Computed values

crystal	symmetry	method	result
AsBaNSn2	Pna2_1, #33	r²SCAN+rVV10	unit cell volume 547.4 Å³; number of formula units Z 4
Rb2ReO2F4	Cmc21	DFT-r2SCAN	unit cell volume 603.7 Å³; number of atoms in the cell 36
MoSiTc2	Fm-3m, #225	DFT-PBE	unit cell volume 225.9 Å³; number of atoms in the cell 16
orthorhombic CaO3Zr	-	DFT-HSE06	unit cell volume (Z = 4) 257.0 Å³
FeGa2Y6	P-62m, #189	DFT-r2SCAN	unit cell volume 233.4 Å³; number of formula units Z 1
As2S2SmTh	P4mm, #99	DFT-PBE	unit cell volume (Z = 1) 133.6 Å³
SrSb4O6Br2	I4/mmm	BEEF-vdW	unit cell volume 516.8 Å³; number of atoms in the cell 26
AuCdCsTe2	Cmme, #67	r²SCAN+rVV10	unit cell volume (20 atoms) 713.8 Å³
AlPSeZn	Pca2_1, #29	r²SCAN+rVV10	unit cell volume 341.8 Å³; number of atoms in the cell 16; volume per atom 21.36 Å³
Ag2CsF6	P4/m, #83	DFT-r2SCAN	unit cell volume (Z = 1) 160.4 Å³
N4Th3	R-3m, #166	r²SCAN+rVV10	unit cell volume (hexagonal axes) 353.4 Å³; number of formula units Z 3
Co3Si	P6_3/mmc, #194	MACE-MPA-0 (machine-learned potential)	unit cell volume 85.37 Å³; number of formula units Z 2; volume per atom 10.67 Å³
AlBLi2S4	I-4, #82	r²SCANh	unit cell volume (16 atoms) 276.5 Å³
Cd2MgS3TeZn	Cm, #8	DFT-PBEsol	unit cell volume 398.5 Å³; number of atoms in the cell 16
CaMgPd2Si2	P-3m1, #164	PET-OMAD-S (machine-learned potential)	unit cell volume 106.7 Å³; number of atoms in the cell 6
CClN3Sm2	Cmmm, #65	DFT-r2SCAN	unit cell volume 464.5 Å³; number of atoms in the cell 28; volume per atom 16.59 Å³
CrO4Sb	Cmmm, #65	DFT-PBEsol	unit cell volume (12 atoms) 129.3 Å³; volume per atom 10.78 Å³
FeO6SbSc	P-31c, #163	DFT-PBE	unit cell volume (Z = 2) 202.1 Å³
AgCs5SSe2	Cm, #8	DFT-PBE	unit cell volume (Z = 2) 827.8 Å³; volume per atom 45.99 Å³
HfSe6TiZr	Cm, #8	r²SCAN+D3(BJ)	unit cell volume (Z = 2) 434.9 Å³
ErVO4	I41/amd	r²SCAN+D4	unit cell volume 308.6 Å³; number of formula units Z 4
CaMg2N2	P-3m1	DFT-PBE	unit cell volume (5 atoms) 66.95 Å³
N3SbTh3	P4_2/mnm, #136	DFT-r2SCAN	unit cell volume 609.6 Å³; number of formula units Z 4
Ga2MgMnRu4	P4/mmm, #123	DFT (LDA)	unit cell volume 104.5 Å³; number of atoms in the cell 8; volume per atom 13.06 Å³
Fe3Ge2Mn3	P-6m2, #187	CHGNet 0.3.0 (machine-learned potential)	unit cell volume (8 atoms) 96.09 Å³
CuSc3Si2	Pnma, #62	DFT-r2SCAN	unit cell volume (24 atoms) 441.4 Å³
Cd7InP16	P1	r²SCANh	unit cell volume 1124 Å³; number of atoms in the cell 48
Ca2O4Ru	Cmce, #64	PET-OMat-S (machine-learned potential)	unit cell volume (28 atoms) 355.0 Å³; volume per atom 12.68 Å³
Ti3Co4	I4/mmm	DFT-PBEsol	unit cell volume 175.9 Å³; number of formula units Z 2
Hf2S2Se4Sn	P3m1, #156	r²SCAN+D3(BJ)	unit cell volume 220.7 Å³; number of formula units Z 1; volume per atom 24.53 Å³
defect stannite In2Se4Zn	-	DFT-PBE	unit cell volume (14 atoms) 399.1 Å³
Cu4Ge2SSeTe4	Cm, #8	DFT-PBEsol	unit cell volume 571.7 Å³; number of formula units Z 2; volume per atom 23.82 Å³